First-principles data

* orthorhombic TiPtSi₂ [Pmmm, #47]: PET-MAD-S 1.6 (machine-learned potential) (remark: doubtful: it relaxed to a cell whose proportions differ from the given one's by over 8%) bulk modulus 167 GPa
* Y2AgSn [Amm2]: r2SCAN bulk modulus 68 GPa
* SrAl2Ge2 [P-3m1]: r2SCAN bulk modulus 61 GPa
* trigonal EuMn₂P₂ [P3̄m1, #164]: r2SCAN bulk modulus 61 GPa
* tetragonal SrNb₄O₆ [P4/mmm, #123]: r2SCAN bulk modulus 207 GPa
* orthorhombic ScNb₃Mn₄Be₄ [Pmm2, #25]: r2SCAN bulk modulus 112 GPa
* Sc3O4 [Fd-3m]: PBEsol bulk modulus 171 GPa
* orthorhombic magnesium chromate [Cmcm, #63]: PBEsol bulk modulus 67 GPa